First-principles data

Formula  Space group  Case  Theory  Result
ScNiSi$_{3}$  Cmmm, no. 65  -  ab initio molecular dynamics (r2SCAN, at a learned potential's melting point)  ΔH$_{fus}$ (AIMD) 185.0 kJ/mol; volume expansion on melting ΔV/V$_{s}$ 6.1 %; mean atomic volume of the crystal at the computed melting point from first-principles molecular dynamics 15.90 Å³ per atom; mass density of the liquid phase from first-principles molecular dynamics at the computed melting point 3.70 g cm⁻³; mean self-diffusion coefficient D of the liquid at the calculated melting temperature from ab initio molecular dynamics 3.1 10⁻⁵ cm²/s; N(E$_{F}$) of the liquid at the calculated T$_{m}$ (AIMD) 0.48 per eV and atom
LaRh$_{2}$Ga$_{2}$  P4/nmm, no. 129  -  ab initio molecular dynamics (r2SCAN, at a learned potential's melting point)  ΔH$_{fus}$ (AIMD) 123.5 kJ/mol; volume expansion on melting ΔV/V$_{s}$ 4.6 %; mean atomic volume of the crystal at the computed melting point from first-principles molecular dynamics 19.78 Å³ per atom; mass density of the liquid phase from first-principles molecular dynamics at the computed melting point 7.77 g cm⁻³; mean self-diffusion coefficient D of the liquid at the calculated melting temperature from ab initio molecular dynamics 1.5 10⁻⁵ cm²/s; N(E$_{F}$) of the liquid at the calculated T$_{m}$ (AIMD) 0.54 per eV and atom
rock-salt ZrN  Fm-3m  temperature: melting, phases: both  ab initio molecular dynamics (r2SCAN, at a learned potential's melting point)  ΔH$_{fus}$ (AIMD) 133.4 kJ/mol; volume change on melting from ab initio molecular dynamics 26.8 %; mass density of the liquid phase from first-principles molecular dynamics at the computed melting point 5.04 g cm⁻³; N(E$_{F}$) of the liquid at the calculated T$_{m}$ (AIMD) 0.47 per eV and atom; mean atomic volume of the crystal at the computed melting point from first-principles molecular dynamics 13.66 Å³ per atom
NbRh$_{4}$In$_{3}$  I4/mmm, no. 139  -  ab initio molecular dynamics (r2SCAN, at a learned potential's melting point)  ΔH$_{fus}$ (AIMD) 212.0 kJ/mol; volume expansion on melting ΔV/V$_{s}$ 10.8 %; mean atomic volume of the crystal at the computed melting point from first-principles molecular dynamics 17.42 Å³ per atom; mass density of the liquid phase from first-principles molecular dynamics at the computed melting point 9.13 g cm⁻³; mean self-diffusion coefficient D of the liquid at the calculated melting temperature from ab initio molecular dynamics 1.3 10⁻⁵ cm²/s; N(E$_{F}$) of the liquid at the calculated T$_{m}$ (AIMD) 0.63 per eV and atom
ScNiSi$_{2}$  Cmcm, no. 63  temperature: melting, phases: both  ab initio molecular dynamics (r2SCAN, at a learned potential's melting point)  ΔH$_{fus}$ (AIMD) 131.2 kJ/mol; volume expansion on melting ΔV/V$_{s}$ 6.7 %; mass density of the liquid phase from first-principles molecular dynamics at the computed melting point 3.95 g cm⁻³; mean self-diffusion coefficient D of the liquid at the calculated melting temperature from ab initio molecular dynamics 2.1 10⁻⁵ cm²/s; N(E$_{F}$) of the liquid at the calculated T$_{m}$ (AIMD) 0.52 per eV and atom; mean atomic volume of the crystal at the computed melting point from first-principles molecular dynamics 15.73 Å³ per atom
SrAu$_{2}$In$_{2}$  Pnma, no. 62  -  ab initio molecular dynamics (r2SCAN, at a learned potential's melting point)  ΔH$_{fus}$ (AIMD) 77.5 kJ/mol; volume expansion on melting ΔV/V$_{s}$ 5.0 %; mean atomic volume of the crystal at the computed melting point from first-principles molecular dynamics 26.25 Å³ per atom; mass density of the liquid phase from first-principles molecular dynamics at the computed melting point 8.57 g cm⁻³; mean self-diffusion coefficient D of the liquid at the calculated melting temperature from ab initio molecular dynamics 0.9 10⁻⁵ cm²/s; N(E$_{F}$) of the liquid at the calculated T$_{m}$ (AIMD) 0.42 per eV and atom
BaSn$_{2}$  P$\bar{3}$m1, no. 164  temperature: melting, phases: both  ab initio molecular dynamics (r2SCAN, at a learned potential's melting point)  ΔH$_{fus}$ (AIMD) 59.7 kJ/mol; volume expansion on melting ΔV/V$_{s}$ 5.6 %; mass density of the liquid phase from first-principles molecular dynamics at the computed melting point 5.14 g cm⁻³; mean self-diffusion coefficient D of the liquid at the calculated melting temperature from ab initio molecular dynamics 1.6 10⁻⁵ cm²/s; N(E$_{F}$) of the liquid at the calculated T$_{m}$ (AIMD) 0.51 per eV and atom; mean atomic volume of the crystal at the computed melting point from first-principles molecular dynamics 38.19 Å³ per atom
NdPt$_{2}$In$_{7}$  I4/mmm, no. 139  -  ab initio molecular dynamics (r2SCAN+rVV10, at a learned potential's melting point)  ΔH$_{fus}$ (AIMD) 205 kJ/mol; volume expansion on melting ΔV/V$_{s}$ 5.9 %; mean atomic volume of the crystal at the computed melting point from first-principles molecular dynamics 23.96 Å³ per atom; mass density of the liquid phase from first-principles molecular dynamics at the computed melting point 8.76 g cm⁻³; mean self-diffusion coefficient D of the liquid at the calculated melting temperature from ab initio molecular dynamics 1.0 10⁻⁵ cm²/s; N(E$_{F}$) of the liquid at the calculated T$_{m}$ (AIMD) 0.46 per eV and atom
La4Ge3  I-43d  -  ab initio molecular dynamics (r2SCAN+rVV10, at a learned potential's melting point)  ΔH$_{fus}$ (AIMD) 205.8 kJ/mol; volume expansion on melting ΔV/V$_{s}$ 2.9 %; mean atomic volume of the crystal at the computed melting point from first-principles molecular dynamics 31.38 Å³ per atom; mass density of the liquid phase from first-principles molecular dynamics at the computed melting point 5.68 g cm⁻³; mean self-diffusion coefficient D of the liquid at the calculated melting temperature from ab initio molecular dynamics 2.9 10⁻⁵ cm²/s; N(E$_{F}$) of the liquid at the calculated T$_{m}$ (AIMD) 0.84 per eV and atom
Sr$_{2}$Mg$_{12}$Sn$_{7}$  I4/mmm, no. 139  temperature: melting, phases: both  ab initio molecular dynamics (r2SCAN, at a learned potential's melting point)  ΔH$_{fus}$ (AIMD) 479 kJ/mol; volume expansion on melting ΔV/V$_{s}$ 2.2 %; mass density of the liquid phase from first-principles molecular dynamics at the computed melting point 3.48 g cm⁻³; mean self-diffusion coefficient D of the liquid at the calculated melting temperature from ab initio molecular dynamics 3.0 10⁻⁵ cm²/s; N(E$_{F}$) of the liquid at the calculated T$_{m}$ (AIMD) 0.39 per eV and atom; mean atomic volume of the crystal at the computed melting point from first-principles molecular dynamics 28.86 Å³ per atom
Zr4AuIn3  P4/mmm  -  ab initio molecular dynamics (r2SCAN, at a learned potential's melting point)  ΔH$_{fus}$ (AIMD) 180.8 kJ/mol; volume expansion on melting ΔV/V$_{s}$ 6.3 %; mean atomic volume of the crystal at the computed melting point from first-principles molecular dynamics 22.56 Å³ per atom; mass density of the liquid phase from first-principles molecular dynamics at the computed melting point 7.84 g cm⁻³; mean self-diffusion coefficient D of the liquid at the calculated melting temperature from ab initio molecular dynamics 0.4 10⁻⁵ cm²/s; N(E$_{F}$) of the liquid at the calculated T$_{m}$ (AIMD) 0.86 per eV and atom
Sc$_{3}$Ni$_{4}$Si$_{4}$  Immm, no. 71  -  ab initio molecular dynamics (r2SCAN, at a learned potential's melting point)  ΔH$_{fus}$ (AIMD) 340 kJ/mol; volume expansion on melting ΔV/V$_{s}$ 6.6 %; mean atomic volume of the crystal at the computed melting point from first-principles molecular dynamics 15.13 Å³ per atom; mass density of the liquid phase from first-principles molecular dynamics at the computed melting point 4.51 g cm⁻³; mean self-diffusion coefficient D of the liquid at the calculated melting temperature from ab initio molecular dynamics 2.1 10⁻⁵ cm²/s; N(E$_{F}$) of the liquid at the calculated T$_{m}$ (AIMD) 0.57 per eV and atom
Tb$_{2}$Rh$_{3}$Ga$_{5}$  Ibam, no. 72  -  ab initio molecular dynamics (r2SCAN, at a learned potential's melting point)  ΔH$_{fus}$ (AIMD) 224 kJ/mol; volume expansion on melting ΔV/V$_{s}$ 4.0 %; mean atomic volume of the crystal at the computed melting point from first-principles molecular dynamics 18.57 Å³ per atom; mass density of the liquid phase from first-principles molecular dynamics at the computed melting point 8.39 g cm⁻³; mean self-diffusion coefficient D of the liquid at the calculated melting temperature from ab initio molecular dynamics 0.7 10⁻⁵ cm²/s; N(E$_{F}$) of the liquid at the calculated T$_{m}$ (AIMD) 0.49 per eV and atom
rock-salt LaTe  Fm-3m  -  ab initio molecular dynamics (r2SCAN, at a learned potential's melting point)  ΔH$_{fus}$ (AIMD) 74.4 kJ/mol; volume expansion on melting ΔV/V$_{s}$ 11.2 %; mean atomic volume of the crystal at the computed melting point from first-principles molecular dynamics 38.14 Å³ per atom; mass density of the liquid phase from first-principles molecular dynamics at the computed melting point 5.22 g cm⁻³; mean self-diffusion coefficient D of the liquid at the calculated melting temperature from ab initio molecular dynamics 3.6 10⁻⁵ cm²/s; N(E$_{F}$) of the liquid at the calculated T$_{m}$ (AIMD) 0.94 per eV and atom
Ca2Au3Ga6  P-62m  -  ab initio molecular dynamics (r2SCAN, at a learned potential's melting point)  ΔH$_{fus}$ (AIMD) 161 kJ/mol; volume expansion on melting ΔV/V$_{s}$ 3.3 %; mean atomic volume of the crystal at the computed melting point from first-principles molecular dynamics 21.19 Å³ per atom; mass density of the liquid phase from first-principles molecular dynamics at the computed melting point 7.52 g cm⁻³; mean self-diffusion coefficient D of the liquid at the calculated melting temperature from ab initio molecular dynamics 0.9 10⁻⁵ cm²/s; N(E$_{F}$) of the liquid at the calculated T$_{m}$ (AIMD) 0.38 per eV and atom
BaAg$_{2}$Ge$_{2}$  I4/mmm, no. 139  -  ab initio molecular dynamics (r2SCAN, at a learned potential's melting point)  ΔH$_{fus}$ (AIMD) 91.5 kJ/mol; volume expansion on melting ΔV/V$_{s}$ 10.1 %; mean atomic volume of the crystal at the computed melting point from first-principles molecular dynamics 24.55 Å³ per atom; mass density of the liquid phase from first-principles molecular dynamics at the computed melting point 6.12 g cm⁻³; mean self-diffusion coefficient D of the liquid at the calculated melting temperature from ab initio molecular dynamics 0.9 10⁻⁵ cm²/s; N(E$_{F}$) of the liquid at the calculated T$_{m}$ (AIMD) 0.38 per eV and atom
SmRu2Al10  Cmcm  -  ab initio molecular dynamics (r2SCAN, at a learned potential's melting point)  ΔH$_{fus}$ (AIMD) 360 kJ/mol; volume expansion on melting ΔV/V$_{s}$ 9.7 %; mean atomic volume of the crystal at the computed melting point from first-principles molecular dynamics 17.41 Å³ per atom; mass density of the liquid phase from first-principles molecular dynamics at the computed melting point 4.16 g cm⁻³; mean self-diffusion coefficient D of the liquid at the calculated melting temperature from ab initio molecular dynamics 2.0 10⁻⁵ cm²/s; N(E$_{F}$) of the liquid at the calculated T$_{m}$ (AIMD) 0.44 per eV and atom
CaGa6  P4/mmm  -  ab initio molecular dynamics (r2SCAN, at a learned potential's melting point)  ΔH$_{fus}$ (AIMD) 98.7 kJ/mol; volume expansion on melting ΔV/V$_{s}$ 4.6 %; mean atomic volume of the crystal at the computed melting point from first-principles molecular dynamics 20.83 Å³ per atom; mass density of the liquid phase from first-principles molecular dynamics at the computed melting point 4.99 g cm⁻³; mean self-diffusion coefficient D of the liquid at the calculated melting temperature from ab initio molecular dynamics 2.3 10⁻⁵ cm²/s; N(E$_{F}$) of the liquid at the calculated T$_{m}$ (AIMD) 0.40 per eV and atom
Sc$_{3}$Ni$_{4}$Ge$_{4}$  Immm, no. 71  -  ab initio molecular dynamics (r2SCAN, at a learned potential's melting point)  ΔH$_{fus}$ (AIMD) 322 kJ/mol; volume expansion on melting ΔV/V$_{s}$ 7.1 %; mean atomic volume of the crystal at the computed melting point from first-principles molecular dynamics 16.09 Å³ per atom; mass density of the liquid phase from first-principles molecular dynamics at the computed melting point 5.78 g cm⁻³; mean self-diffusion coefficient D of the liquid at the calculated melting temperature from ab initio molecular dynamics 1.8 10⁻⁵ cm²/s; N(E$_{F}$) of the liquid at the calculated T$_{m}$ (AIMD) 0.59 per eV and atom
La$_{8}$GeSb$_{5}$  I$\bar{4}$, no. 82  -  ab initio molecular dynamics (r2SCAN+rVV10, at a learned potential's melting point)  ΔH$_{fus}$ (AIMD) 426 kJ/mol; volume expansion on melting ΔV/V$_{s}$ 6.7 %; mean atomic volume of the crystal at the computed melting point from first-principles molecular dynamics 34.70 Å³ per atom; mass density of the liquid phase from first-principles molecular dynamics at the computed melting point 5.74 g cm⁻³; mean self-diffusion coefficient D of the liquid at the calculated melting temperature from ab initio molecular dynamics 2.5 10⁻⁵ cm²/s; N(E$_{F}$) of the liquid at the calculated T$_{m}$ (AIMD) 0.87 per eV and atom
Hf$_{2}$Zn$_{3}$  Cmcm, no. 63  -  ab initio molecular dynamics (r2SCAN, at a learned potential's melting point)  ΔH$_{fus}$ (AIMD) 87.0 kJ/mol; volume expansion on melting ΔV/V$_{s}$ 3.8 %; mean atomic volume of the crystal at the computed melting point from first-principles molecular dynamics 18.00 Å³ per atom; mass density of the liquid phase from first-principles molecular dynamics at the computed melting point 9.83 g cm⁻³; mean self-diffusion coefficient D of the liquid at the calculated melting temperature from ab initio molecular dynamics 0.7 10⁻⁵ cm²/s; N(E$_{F}$) of the liquid at the calculated T$_{m}$ (AIMD) 0.64 per eV and atom
ZrAgIn$_{2}$  P4/mmm, no. 123  -  ab initio molecular dynamics (r2SCAN, at a learned potential's melting point)  ΔH$_{fus}$ (AIMD) 96.4 kJ/mol; volume expansion on melting ΔV/V$_{s}$ 9.4 %; mean atomic volume of the crystal at the computed melting point from first-principles molecular dynamics 21.97 Å³ per atom; mass density of the liquid phase from first-principles molecular dynamics at the computed melting point 7.41 g cm⁻³; mean self-diffusion coefficient D of the liquid at the calculated melting temperature from ab initio molecular dynamics 1.1 10⁻⁵ cm²/s; N(E$_{F}$) of the liquid at the calculated T$_{m}$ (AIMD) 0.63 per eV and atom